Computed values

r2SCAN predicts that HfMnCo2 in P4/mmm has a C11 of 290 GPa, a C12 of 86.4 GPa, a C13 of 115 GPa, a C33 of 278 GPa, a C44 of 117 GPa and a C66 of 83.0 GPa.